r2SCAN run on RhCoHfSc (No. 216) finished: elastic stiffness C11 = 253 GPa, elastic stiffness C12 = 96.6 GPa, elastic stiffness C44 = 70.6 GPa
r²SCAN+rVV10 run on K7O2I2Cl (No. 139) finished: mean atoms-in-molecules (AIM) basin volume for K = 22.3 Å^3, mean atoms-in-molecules (AIM) basin volume for O = 20.5 Å^3, mean atoms-in-molecules (AIM) basin volume for I = 61.1 Å^3, mean atoms-in-molecules (AIM) basin volume for Cl = 43.6 Å^3
r²SCAN+rVV10 run on (211)-oriented B2 BaSe surface, half a plane of BaSe termination above BaSe, from the bulk band edges finished: surface EA = 2.47 eV [experiment: BaSe (cubic, Fm-3m): surface electron affinity 0.95 eV (298 K)]
r²SCAN with HSE06 band edges run on Pb2SO4F2 (No. 15), N-on-O substitution, frac. coords [0.09, 0.36, 0.29], Wyckoff symbol 8f finished: no. of unpaired e⁻ (charge +1) = 2, no. of unpaired e⁻ (charge 0) = 1, no. of unpaired e⁻ (charge -1) = 0.00
r²SCAN+SOC run on As2Se2S (No. 166), n-type carriers (remark: The undoped crystal's own electrons and holes change the coefficient by 10 μV/K or more up to 10¹⁸ per cm³ at 600 K and up to 10¹⁹ at 900 K, and the second set's often at heavier doping and lower temperature too. Those values hang on the gap, and on giving electrons and holes the same relaxation time. r2SCAN usually makes a gap too narrow. HSE06 gives these bands a gap of 0.80 eV) finished: absolute Seebeck coefficient S(T = 900 K) at doping level N = 1e+18 cm⁻³ = -149 μV K⁻¹, absolute Seebeck coefficient S(T = 900 K) at doping level N = 1e+19 cm⁻³ = -360 μV K⁻¹, absolute Seebeck coefficient S(T = 900 K) at doping level N = 1e+20 cm⁻³ = -232 μV K⁻¹, absolute Seebeck coefficient S(T = 900 K) at doping level N = 1e+21 cm⁻³ = -113 μV K⁻¹
r²SCAN with HSE06 band edges run on Zn2GaPN4 (I-4), N on Ga's site finished: no. of unpaired e⁻ (charge +2) = 0.00, no. of unpaired e⁻ (charge +1) = 1, no. of unpaired e⁻ (charge 0) = 0.00, no. of unpaired e⁻ (charge -1) = 1, no. of unpaired e⁻ (charge -2) = 0.00
r²SCAN+U run on CoPO4 (No. 33) (remark: without LO-TO splitting) finished: top zone-centre optical mode = 1153 cm-1
r2SCAN run on AlAgCu (No. 11) finished: mean atomic volume = 14.5 Å^3/atom
r²SCAN+rVV10 run on cubic perovskite CdCsCl3 finished: rms vibrational amplitude of cesium along a single axis at T = 298 K = 0.153 Å, rms vibrational amplitude of cadmium along a single axis at T = 298 K = 0.105 Å, rms vibrational amplitude of chlorine along a single axis at T = 298 K = 0.159 Å
r2SCAN run on SnBeCu2S4 (No. 82) finished: E_f = -0.62 eV atom⁻¹
r2SCAN run on TiAl2BaO6 (No. 15) finished: magnitude of the Al quadrupole coupling constant = 2.60 MHz, Al NQR frequency ν_NQR (highest line) = 0.748 MHz, Vzz(Ti) = -5.73 ×10²¹ V/m², EFG asymmetry parameter η at the Ti site = 1, magnitude of the Ti quadrupole coupling constant = 34.2 MHz, Ti NQR frequency ν_NQR (highest line) = 6.55 MHz
r2SCAN run on La5RuZn2 (Pbam) finished: interband contribution to ε2 at 0.5 eV = 86, interband contribution to ε2 at 0.75 eV = 49, interband contribution to ε2 at 1 eV = 41, interband contribution to ε2 at 1.25 eV = 33, interband contribution to ε2 at 1.5 eV = 28, interband contribution to ε2 at 2 eV = 21
r²SCAN+rVV10 run on Na3PmTb2Se6 (C2/m) finished: energy separation between the two highest valence bands = 0.00 eV
r2SCAN run on (011)-oriented CuTb2KTe4 surface (No. 63) finished: specific surface energy = 0.43 J/m^2
r²SCAN+rVV10 run on CaBaGeS4 (No. 11) (remark: has imaginary modes) finished: min. phonon freq. (imag. as negative) = -66 cm-1, maximum phonon frequency = 459 cm-1, ωLO,max at Γ = 459 cm-1
r2SCAN run on Ru2NiHfB (No. 123) finished: DOS at EF with SOC = 0.24 per eV per atom, binding energy per atom relative to free atoms (SOC included) = 6.32 eV atom⁻¹
r2SCAN run on La5ZnIn4 (P4/mmm) finished: calculated Eg = 0.00 eV
r2SCAN run on Np3PdLi4S8 (No. 12) finished: magnetic moment per atom = 0.20 μB/atom
HISS+SOC run on D022 TaAl3 (I4/mmm) finished: lowest zone-centre optic mode frequency (negative when imaginary) = 170.9 cm-1
r2SCAN run on Pd15Mn4Sc (No. 123) finished: mean atomic volume = 15.0 Å^3/atom
PBEsol run on FeRuCaGe2 (No. 119) finished: E_f = -0.43 eV atom⁻¹
r²SCAN+rVV10 run on WTiZrS7 (No. 6) finished: mass per unit volume = 4.56 g/cc, signed distance to the hull of all other phases (positive above) = 63 meV per atom, atomization energy per atom = 5.33 eV atom⁻¹, electronic density of states at the Fermi level N(EF) = 0.08 per eV per atom
MACE-MPA-0 (machine-learned potential) run on ScHfCoZn (P4mm) finished: single-crystal elastic constant C44 = 44.74 GPa, polycrystalline Poisson's ratio ν (Hill average) = 0.289, longitudinal wave speed cL in a polycrystal = 4.185 km s⁻¹, transverse sound velocity vt of the polycrystalline aggregate = 2.279 km s⁻¹, Debye characteristic temperature from elastic data = 294.9 K
HSE06+SOC run on ZnCdTe2 (No. 122) finished: 900 K conductivity-to-relaxation-time ratio (undoped) = 0.00018 ×10¹⁸ per Ω m s